TaPd8 (1 0 0) surface (I4/mmm), 16.5 Å thick film
functional: r2SCAN meta-GGA
mean density of states in a window of roughly ±0.2 eV centred on EF: 0.798 states/eV per atom